We ran r2SCAN on TiW7 (#10) and found that its unit cell volume is 127.4 Å³ and its number of formula units Z is 1.
When 3R-tungsten disulfide is calculated with r2SCAN+rVV10, the unit cell volume (hexagonal axes, 9 atoms) is 162.6 Å³.
When YAg5 (F-43m) is calculated with PBEsol+U, the unit cell volume (24 atoms) is 450.1 Å³.
We ran PBEsol on KTlLi3I5 (#8) and found that its unit cell volume (Z = 2) is 658.4 Å³.
When Zn4SeSTe2 (Aem2) is calculated with r2SCAN, the unit cell volume (32 atoms) is 786.9 Å³.
When hexagonal perovskite rubidium nickel chloride is calculated with PBEsol, the unit cell volume is 237.9 Å³ and the number of atoms in the cell is 10.
When Ag5Sn (#12) is calculated with PBEsol, the unit cell volume is 211.2 Å³ and the number of atoms in the cell is 12.
When SiTe2 (P21/c) is calculated with rev-vdW-DF2, the unit cell volume (Z = 4) is 395.1 Å³.
We ran PBEsol on CdZn3STe3 (#160) and found that its unit cell volume (hexagonal axes, 24 atoms) is 648.7 Å³.
When Sn3S5 (#11) is calculated with r2SCAN+rVV10, the unit cell volume (Z = 8) is 1540 Å³.
We ran r2SCAN on Pa2N2Po (#139) and found that its unit cell volume (10 atoms) is 204.2 Å³.
When Ti2NbN3 (#139) is calculated with PBE, the unit cell volume is 121.7 Å³, the number of atoms in the cell is 12 and the volume per atom is 10.14 Å³.